Computed values

TiB/c-BN(110) by r2SCAN with HSE06 band edges (remark: this method failed its lab check) -> electron barrier 3.33 eV, hole barrier 2.45 eV
RuO2 (space group P42/mnm) by DFT-r2SCAN -> lattice constant a 4.483 Å, lattice constant c 3.112 Å, density 7.064 g/cm³, mean distance to the nearest neighbour 1.936 Å, shortest distance from Ru to its first shell of neighbours 1.936 Å, longest distance from Ru to its first shell of neighbours 1.986 Å [expt.: a = 4.51, c = 3.11 Å (tetragonal), density = 6.97 g/cm³ (tetragonal, relative density)]
Mg3TeO6 (space group R-3), at 300 K by DFT-r2SCAN -> lattice thermal conductivity within one 100 nm grain (a) 5.7 W/(m K), lattice thermal conductivity within one 100 nm grain (b) 5.7 W/(m K), lattice thermal conductivity within one 100 nm grain (c) 5.4 W/(m K)
Ti2Ir5Si (space group Pbam) by DFT-r2SCAN -> plasma frequency 2.75 eV, rms Fermi velocity 4.09 ×10⁵ m/s, resistivity times mean free path 27.4 ×10⁻¹⁶ Ω m², lowest plasma frequency 2.13 eV, highest plasma frequency 3.54 eV, resistivity times mean free path along best axis 16.8 ×10⁻¹⁶ Ω m²
hexagonal AlPtTi (space group P63/mmc), uniaxial strain ∥ [11-20]: +1.2% by DFT-r2SCAN -> density of states within about 0.2 eV of the Fermi level 0.615 states/eV per atom, energy relative to the unstrained cell 1.589 meV/atom, uniaxial stress, positive in tension 2.683 GPa
monoclinic Ca4SbBr5 (space group C2/m) by r2SCAN+rVV10 shifted to the HSE06 gap -> computed onset above band gap 0.05 eV, onset of direct absorption at 10 per μm 3.44 eV, direct absorption at 589 nm 3.8 per μm, efficiency of an ideal solar cell 0.5 μm thick by direct absorption 20.2 %
α-Al(111)/orthorhombic Rh2O3(001) interface by r2SCAN+rVV10 with HSE06 band edges (remark: this method failed a lab check: a barrier's change between two metals on one substrate) -> electron barrier 1.01 eV, hole barrier 1.55 eV
Zr2Co2FeNi (space group C2/m), on the lattice of Zr2Co2NiPd by PBEsol+DMFT -> largest lasting moment of a d shell in the paramagnet 1.067 μB, largest instantaneous moment of a d shell 2.068 μB, mass enhancement of the quasiparticles 1.760
triclinic Mn3O4F2 (space group P1) by r2SCAN+U shifted to the HSE06 gap -> refractive index at long wavelengths 2.46, electronic permittivity 6.06, refractive index at 589 nm 2.70, birefringence at long wavelengths 0.159, birefringence at 589 nm 0.231, onset of direct absorption at 1 per μm 1.71 eV
monoclinic MgCeK2S4 (space group P2/m) by r2SCAN+rVV10 -> electron mass (along b) 12 m_e
monoclinic CrSc2K3Se6 (space group C2/m) by r2SCAN+rVV10 shifted to the HSE06 gap -> computed onset above band gap 0.17 eV, direct absorption at 589 nm 0.00 per μm, efficiency of an ideal solar cell 0.5 μm thick by direct absorption 17.5 %
L10 IrNb, Ir–Nb exchange defect, charge: 0 by DFT-r2SCAN -> energy to exchange two nearby atoms 1.46 eV
trigonal GaZnPd4Zr2 (space group P-3m1), superlattice, 1/1 stacking by DFT-r2SCAN -> volume 17.0 Å³ per atom
orthorhombic Y3Gd5O12(111) (space group I212121), outermost layer 3 O, subsurface 3 O and 3 O by DFT-r2SCAN -> mean surface energy 1.01 J/m², filled surface states above valence top 0.45 eV, empty surface states below conduction bottom 0.35 eV, mean tensile surface stress averaged over directions 0.7 N/m
triclinic VInNa2Cl6 (space group P1) by r2SCAN+U+rVV10 -> nearest neighbours (V–Cl) 2.39 Å, nearest neighbours (Na–Cl) 2.72 Å, nearest neighbours (In–Cl) 2.93 Å
tetragonal HgAgF2 (space group I4/mmm) by GW (G0W0 from r2SCAN) -> computed band gap 1.43 eV
tetragonal TcPaPO (space group P4/nmm) by DFT-r2SCAN -> reflectance (450 nm) 41 %, reflectance (550 nm) 49 %, reflectance (633 nm) 53 %, reflectance (650 nm) 54 %
tetragonal SnO (space group P4/nmm), Pt hopping between interstitial positions, charge state 0 by DFT-HSE06 -> migration barrier (within the (0 0 1) plane) 0.58 eV
cubic Ir3La3O11 (space group Pn-3), dilute Cu impurity by DFT-r2SCAN (remark: it replaces Ir) -> heat of solution at saturation 0.83 eV, change of volume -2.5 Å³ per solute atom, solute moment 0.6 μB
trigonal AgTl2Cs3Br9 (space group P-3m1) by r2SCAN+rVV10 -> volume 34.8 Å³ per atom
tetragonal Ba4GeSb4 (space group P42/nmc) by r2SCAN+rVV10 -> electrons per atom (filled shells, Ba 5p) 6.0, band centre from the valence band top (filled shells, Ba 5p) -13.60 eV, electrons per atom (filled shells, Ge 4s) 1.4, band centre from the valence band top (filled shells, Ge 4s) -9.21 eV, electrons per atom (filled shells, Ge 4p) 2.8, electrons per atom (filled shells, Sb 5s) 1.7
triclinic BiSbClF7 (space group P-1) by derived from HSE06, and from the study of self-trapping (r2SCAN+rVV10, with the carrier's self-interaction removed), with any spin-orbit correction -> computed band gap, with any spin-orbit shift, less the depth of the self-trapped electron's level 1.35 eV
monoclinic C3H4N4Na2O7 (space group C2/c) by r2SCAN+rVV10 shifted to the HSE06 gap -> refractive index at long wavelengths 1.85, electronic permittivity 3.44, refractive index at 589 nm 2.04, birefringence at long wavelengths 0.593, birefringence at 589 nm 0.888, Abbe number 3.4
monoclinic BiInMg2 (space group P21/m) by r2SCAN+rVV10 -> interband ε2 (3 eV) 18, interband ε2 (5 eV) 3.5
LaMoO4 (space group Cmcm), at 300 K by r2SCAN+U -> lattice thermal conductivity 5.1 W/(m K), isotopically pure lattice thermal conductivity 5.1 W/(m K), lattice thermal conductivity in 100 nm grains 3.6 W/(m K), lattice thermal diffusivity 2.4 mm²/s, isochoric heat capacity 2.14 MJ/(m³ K), heat capacity weighted anharmonic linewidth percent of frequency 3.5
Hg2PaF6 (space group P-31m) by DFT-r2SCAN -> interband ε2 (3 eV) 1.9, interband ε2 (5 eV) 0.61
Mg3P2 (space group Ia-3), (111) surface, ending in 3 Mg over 3 Mg and 3 Mg, from the bulk band edges by DFT-HSE06 -> surface electron affinity 2.40 eV
rhombohedral La2SbTe (space group R-3m) by r2SCAN+rVV10 -> formation energy -1.73 eV per atom
La3Sn2O (space group Pnma) by DFT-r2SCAN -> plasma frequency 2.04 eV, rms Fermi velocity 3.69 ×10⁵ m/s, resistivity times mean free path 45.8 ×10⁻¹⁶ Ω m², lowest plasma frequency 0.60 eV, highest plasma frequency 3.21 eV, resistivity times mean free path along best axis 18.9 ×10⁻¹⁶ Ω m²
monoclinic AlGaCu2O2Se2 (space group C2) by DFT-r2SCAN -> formation energy -1.09 eV per atom
Ti2Ge3C5 (space group R3m) by PET-OMAD-S (machine-learned potential) -> lowest optical phonon at the zone centre (negative if imaginary) 78.31 cm⁻¹, mean lattice thermal conductivity at 300 K 81.53 W/(m K), lattice thermal conductivity across the c axis at 300 K 104.6 W/(m K), lattice thermal conductivity along the c axis at 300 K 35.43 W/(m K), mean lattice thermal conductivity at 300 K with a single isotope of each element 132.7 W/(m K)
MgPd6Pt2 (space group P42/mnm) by DFT-r2SCAN -> states at the Fermi level per eV per atom of its element (Pd 4d) 1.06, states at the Fermi level per eV per atom of its element (Pt 5d) 1.34